Computed values

Crystal  Symmetry  Theory  Result
LaSc3As4  Cmmm  r2SCAN meta-GGA  cell volume V 366.4 Å³; number of formula units Z 2; volume per atom 22.90 Å³
Ho2RhGe2  C2/m  r2SCAN meta-GGA  cell volume V (Z = 4) 403.8 Å³; volume per atom 20.19 Å³
Sc2TaRu3Si3  Amm2  r2SCAN meta-GGA  cell volume V (Z = 2) 271.9 Å³
Ni3Ag3Sn2  Pm  MACE-MPA-0 (machine-learned potential)  cell volume V 130.2 Å³; number of formula units Z 1
Mg2ZnCl6  C2/m  DFT-LDA  cell volume V (Z = 2) 369.9 Å³
Bi12TiO20  I23  RPBE  cell volume V 1168 Å³; number of formula units Z 2; volume per atom 17.69 Å³
Ni2Pd4AgAu3  C2/m  r2SCAN+rVV10  cell volume V 597.2 Å³; number of atoms in the cell 40
GaAl6Sb3As4  C2/m  DFT (PBEsol)  cell volume V (28 atoms) 567.8 Å³; volume per atom 20.28 Å³